First-principles data

[r2SCAN+rVV10] (C2H6)(CH4)(HCl)2(PBrF2) (space group P1, triclinic), (2 1 0) surface plane (remark: perhaps lowered by a distortion): surface energy = 0.07 J/m2
[r2SCAN+rVV10] MgHgCd2S4 (space group I-42m), (001) surface, ending in half a plane of Cd over 2 S: surface energy = 0.75 J/m2
[DFT-r2SCAN] BaZn(CN2)2 (0 1 0) (space group Pbca, orthorhombic), N-terminated, with Ba beneath: surface energy = 0.62 J/m2
[r2SCAN+rVV10] Sc3BO6 (1 2 1) (space group Pnma, orthorhombic): surface energy = 1.65 J/m2
[DFT (LDA)] Li2O (0 0 1) (space group P4_2/mnm, tetragonal), 13.8 Å slab (remark: doubtful: it includes the strain energy of another functional's geometry): surface energy = 1.34 J/m2
[DFT-r2SCAN] Gd2CBr (space group P63/mmc), (0001) surface, ending in half a plane of Br over Gd: surface energy = 0.42 J/m2
[DFT-r2SCAN] Pd12Cu6Ga (0001) (space group R-3, rhombohedral): surface energy = 1.45 J/m2
[DFT-r2SCAN] Nb3Mo3SnSi (11-20) (space group R3, rhombohedral): surface energy = 2.44 J/m2
[DFT-r2SCAN] KMgH3 (2 1 0) (space group Pm-3m, cubic): surface energy = 0.59 J/m2
[DFT-r2SCAN] AgCuAl2Se4 (space group I-42m), (105) surface: surface energy = 0.44 J/m2
[DFT-r2SCAN] Y3Mg2Os (1 0 0) (space group Cmmm, orthorhombic): surface energy = 1.07 J/m2
[r2SCAN+rVV10] CoSbS (1 0 0) (space group P2_13, cubic), non-spin-polarized: surface energy = 1.22 J/m2
[r2SCAN+D4] (BF3)(CF4)2(SeF4) (space group P1, triclinic), (1 0 2) surface plane: surface energy = 0.02 J/m2
[DFT-r2SCAN] Sc4Sb3Te (2 0 1) (space group Cmmm, orthorhombic): surface energy = 0.52 J/m2
[DFT-r2SCAN] BaBi2O5 (0 2 1) (space group Cmcm, orthorhombic), O-terminated, with Ba beneath: surface energy = 0.68 J/m2
[HISS] Ta5Mn4Fe (1 0 1) (space group P4/mmm, tetragonal), 8.9 Å slab (remark: doubtful: it includes the strain energy of another functional's geometry): surface energy = 1.98 J/m2